Computed values

We ran r2SCAN+U on MgCoFe2Ti3(PO4)6 (P1) and found that its unit cell volume (37 atoms) is 450.7 Å³.
We ran MACE-MPA-0 (machine-learned potential) on β-InGaO3 and found that its unit cell volume (Z = 4) is 257.2 Å³.